With r2SCAN+U, we obtain for CaCu3Ga2Nb2O12 in Pn-3 a highest pure quadrupole resonance frequency of niobium of 2.21 MHz, an electric field gradient V_zz at O of -4.14 ×10²¹ V/m², an oxygen electric field gradient (EFG) asymmetry parameter of 0.66, a magnitude of the O quadrupole coupling constant of 2.56 MHz and a highest pure quadrupole resonance frequency of oxygen of 0.717 MHz. With r2SCAN+rVV10, we obtain for Fr₂BiCuCl₆ in Fm3̄m a highest pure quadrupole resonance frequency of chlorine of 13.0 MHz.